Computed values

* PbFCl-type NdOCl (001)/zinc-blende ZnTe (100) heterointerface: r²SCAN+rVV10 with HSE06 band edges (remark: 4f levels left out) VBO (NdOCl − ZnTe) -3.11 eV, CBO (NdOCl − ZnTe) 0.791 eV
* cubic U$_{3}$PaK$_{4}$O$_{12}$ (Im$\bar{3}$m, cubic): HSE06 computed bandgap 3.85 eV
* orthorhombic Zn$_{9}$Au$_{4}$Ti$_{11}$ (Cmmm, orthorhombic): r²SCAN total spin magnetic moment with spin-orbit coupling 1.81 μB per formula unit
* a-Si–N–O–H (55 at.% Si, 22 at.% N, 6 at.% O and 17 at.% H, density 2.617 g/cm³): r²SCAN+rVV10 (remark: a learned potential made the glass) Young modulus 143.905 GPa, mean bond length ⟨d⟩ 1.992 angstrom, formation energy per atom -0.506 eV/atom, pressure (−Tr(σ)/3) 5.570 GPa
* monoclinic Bi$_{2}$La$_{4}$AsP (P2/m, monoclinic): r²SCAN+rVV10 elastic stiffness C44 52.0 GPa, elastic stiffness C55 51.7 GPa, elastic stiffness C66 36.2 GPa, elastic stiffness C15 -17.6 GPa, elastic stiffness C25 17.8 GPa, elastic stiffness C35 0.1 GPa
* Ti2RuCu (Fm-3m): BEEF-vdW K$_{0}$ 164 GPa
* cubic GaLaMgCa (F$\bar{4}$3m, cubic): HSE06 computed bandgap 0.00 eV
* tetragonal Al$_{3}$AgAs$_{2}$Se$_{2}$ (P$\bar{4}$m2, tetragonal), Se-on-As antisite defect, in the growth that favours it most: r²SCAN with HSE06 band edges ΔH$_{f}$ (E$_{F}$ = E$_{VBM}$ + E$_{g}$/2) 0.64 eV
* tetragonal AlPt$_{3}$ (P4/mbm, tetragonal): r²SCAN average volume per atom 14.7 Å3/atom
* tetragonal RhNiTa$_{4}$ (I422, tetragonal): r²SCAN unscreened free-carrier plasma energy ħω_p 3.13 eV, smallest eigenvalue of the unscreened plasma frequency tensor 3.02 eV, lowest plasmon energy ħω_pl 19.88 eV, −ε$_{1}$/ε$_{2}$ at 633 nm 0.07, opaque-surface solar absorptance α$_{sol}$ 37 %, daylight transmission at 10 nm thickness 16 %
* orthorhombic Sn$_{2}$Ni (Pnnm, orthorhombic): HSE06 (remark: doubtful: it relaxed to a cell whose proportions differ from the given one's by over 8%) lowest Γ-point phonon frequency excluding acoustic modes (imaginary reported as negative) 59.93 cm⁻¹
* trigonal ZrP$_{2}$O$_{6}$F$_{2}$ (P$\bar{3}$m1, trigonal): rev-vdW-DF2 E$_{form}$ -2.85 eV/atom
* orthorhombic Sn$_{2}$AlPt$_{2}$RhY$_{3}$ (Amm2, orthorhombic): r²SCAN real part of the relative permittivity at 633 nm 9.7, ε$_{2}$ at 633 nm 18
* Ca2Ag3Au (Cm): r²SCAN K$_{0}$ 61 GPa
* monoclinic In$_{2}$SrBa$_{2}$As$_{4}$ (C2/m, monoclinic): r²SCAN+rVV10 and r²SCAN Fröhlich polaron constant α of conduction electrons 0.710, polaron binding energy for electrons 14 meV, electron polaron effective mass 0.30 m_e, Fröhlich electron-phonon coupling parameter for holes 1.01, hole polaron stabilization energy 20 meV, polaron-renormalised hole mass 0.72 m_e
* cubic ordered Ga$_{0.75}$Al$_{0.25}$Sb (P$\bar{4}$3m, cubic), at 8 GPa: PBEsol lowest Γ-point phonon frequency excluding acoustic modes (imaginary reported as negative) 24.11 cm⁻¹, directionally averaged lattice thermal conductivity κ$_{L}$ at room temperature 13.49 W m-1 K-1, average lattice thermal conductivity of the isotopically pure crystal at room temperature 13.65 W m-1 K-1